Calculated properties

TcFe2Ba3O9 (P-3m1); r²SCAN+U; plasma frequency: 1.13 eV; rms Fermi velocity: 1.48 ×10⁵ m/s; resistivity times mean free path: 62.1 ×10⁻¹⁶ Ω m²; lowest plasma frequency: 0.07 eV; highest plasma frequency: 1.38 eV; resistivity times mean free path along best axis: 41.5 ×10⁻¹⁶ Ω m²
MoVP2 (Pmc21); r²SCAN; electrons per atom (filled shells, V 3d): 4.0; band centre from the Fermi level (filled shells, V 3d): -2.32 eV; electrons per atom (filled shells, Mo 4d): 5.4; band centre from the Fermi level (filled shells, Mo 4d): -3.11 eV; electrons per atom (filled shells, P 3p): 3.5; band centre from the Fermi level (filled shells, P 3p): -4.37 eV
polar orthorhombic hafnium oxide (Pca21), complex formed by a substitutional Sc impurity at the Hf site and a substitutional Si impurity at the Hf site (Sc(Hf)–Si(Hf)); HSE (remark: the host may rearrange around Sc_Hf–Si_Hf(+1)); net spin moment (charge +1): 2 μB
L10 NiCo (P4/mmm); r²SCAN with spin-orbit coupling in second variation; orbital moment of the most magnetic atom in r2SCAN: 0.073 μB
CuBF5 (P4/n); r²SCAN+U; field gradient Vzz (Cu): 27.0 ×10²¹ V/m²; field gradient's asymmetry (Cu): 0.00; quadrupole coupling size (Cu): 144 MHz; highest NQR line (Cu): 71.8 MHz; field gradient Vzz (B): 0.138 ×10²¹ V/m²; field gradient's asymmetry (B): 0.00
TaTi7C8 (Fm-3m), migration of the C interstitial, path: the easiest; r²SCAN on a learned potential's paths; migration barrier: 0.64 eV
GaIr2SrSi (P4/nmm); r²SCAN; volume: 18.1 Å³/atom
KVCl6 (F-43m); vdW-DF3-opt1; volume: 26.1 Å³/atom
Ta6PtAl (Pm-3); r²SCAN; mean Bader basin volume (Ta): 17.0 Å³; mean Bader basin volume (Pt): 22.9 Å³; mean Bader basin volume (Al): 13.0 Å³
CoNdB5O10 (P21/c); r²SCAN+U; electrons per atom (filled shells, Nd 5d): 1.1; band centre from the valence band top (filled shells, Nd 5d): -3.44 eV; electrons per atom (filled shells, Co 3d): 7.2; band centre from the valence band top (filled shells, Co 3d): -2.38 eV; electrons per atom (filled shells, B 2p): 1.1; band centre from the valence band top (filled shells, B 2p): -5.78 eV
KFe3H4P3O12F2 (C2/c); r²SCAN+U; magnetic moment: 0.00 μB/atom
ordered Ti3In0.5Ga0.5 (P-6m2); r²SCAN; states at the Fermi level: 0.45 per eV per atom
La3Au4Zn4 (Immm); r²SCAN; elastic constant (C44): 15.2 GPa; elastic constant (C55): 3.4 GPa; elastic constant (C66): 39.1 GPa
Al2CuZr6 (P-62m); r²SCAN; nearest neighbours (Zr–Cu): 2.68 Å; nearest neighbours (Zr–Al): 2.96 Å
Mn4Tb2Ba2O11 (Ibam); r²SCAN+U shifted to the HSE06 gap (remark: 4f levels left out); onset of direct absorption at 1 per μm: 3.12 eV; theoretical onset above band gap: 0.19 eV; onset of direct absorption at 10 per μm: 3.24 eV; direct absorption at 589 nm: 0.00 per μm; efficiency of an ideal solar cell 0.5 μm thick by direct absorption: 3.1 %
La4N2S3 (Pnnm); r²SCAN; electron Frohlich coupling: 1.93; electron polaron binding: 91 meV; electron polaron mass: 1.5 m_e; hole Frohlich coupling: 2.39; hole polaron binding: 114 meV; hole polaron mass: 2.7 m_e